Computed values

monoclinic Ca3Ga2P4 [C2/c], p-type conduction / HSE06 + SOC / largest ratio of power factor to scattering time at 300 K: 2.6 ×10¹⁰ W/(m K² s) / largest ratio of power factor to scattering time at 600 K: 7.1 ×10¹⁰ W/(m K² s) / largest ratio of power factor to scattering time at 900 K: 14 ×10¹⁰ W/(m K² s)
monoclinic TiMoGe4 [C2/m] / DFT-r2SCAN / Mo quadrupolar coupling constant CQ (absolute value): 1.03 MHz / highest zero-field quadrupole resonance frequency of the Mo nuclei: 0.304 MHz
orthorhombic Na2Cd(PO4)F [Pnma] / DFT-r2SCAN / r2SCAN Eg w/o SOC: 3.81 eV
CaSn2S3 [I4/mmm] / DFT-HSE06 / calculated direct band gap: 0.57 eV / calculated band-gap energy (incl. SOC): 0.49 eV / calculated Eg^dir (with SOC): 0.51 eV
NbNi3Au2 [Cmmm] / DFT-r2SCAN / spectral position of the reflectivity minimum: 700 nm / R at the reflectance dip: 59 %
monoclinic Rb2DyAcSe4 [P2/m] / r2SCAN+rVV10 shifted to the HSE06 gap / n∞: 2.21 / ion-clamped dielectric constant: 4.90 / real part of the complex refractive index at 589 nm: 2.34 / zero-frequency electronic birefringence Δn(0): 0.107 / Δn(589 nm): 0.146 / V-number: 12
CuGaSi2 [Imm2] / DFT-r2SCAN / volume: 18 Å^3/atom
orthorhombic MgHg2Se3 [Imm2], Li incorporated on the Mg sublattice (Li_Mg), defect formation energy minimized over growth conditions / r2SCAN+rVV10 with HSE06 band edges / formation energy with the Fermi level at midgap: 0.38 eV
Ga2AlAsSb2 [Imm2], on the lattice of Ga2AlPSb2 / DFT-PBEsol / wavenumber of the lowest-lying optical phonon at the Brillouin zone centre (negative if imaginary): 52.29 cm^-1
tetragonal V2Ir9Cu [P4/mmm] / DFT-r2SCAN / V 3d PDOS at EF (states/eV/V atom): 0.51 / Ir 5d PDOS at EF (states/eV/Ir atom): 0.65 / Cu 3d PDOS at EF (states/eV/Cu atom): 0.30
HfZrO4 [Pc], Si on Hf's site next to Sr on Hf's site, an ordered alloy / DFT-HSE06 (remark: some electrons of Si_Hf(-2) may be the host's own) / E_bind (n-type limit, EF = Ec, energy released on pairing): -0.50 eV
orthorhombic ordered Mg0.5Zn0.5Al2 [Pmmm] / DFT-r2SCAN / density of states at the Fermi level: 0.37 per eV per atom